Crystal & Case & Method & Result \\
\hline
hexagonal gallium nitride & aluminum–aluminum defect pair (AlGa–AlGa) & r²SCAN & lowest energy found at a separation of 4.5 Å relative to the nearest-neighbor pair (charge state 0) -0.01 eV \\
m-hafnia & titanium–magnesium defect pair (TiHf–MgHf) & r²SCAN & lowest energy found at a separation of 4.54 Å relative to the nearest-neighbor pair (charge state -2) 0.21 eV \\